{"compound": "rhombohedral CdZnSeS", "space_group": "R3m", "method": "r2SCAN+rVV10", "cell volume V (hexagonal axes) [Å³]": 284.3, "number of formula units Z": 3}
{"compound": "cubic CdIrNiPb", "space_group": "F-43m", "method": "r2SCAN", "cell volume V (Z = 4) [Å³]": 270.3}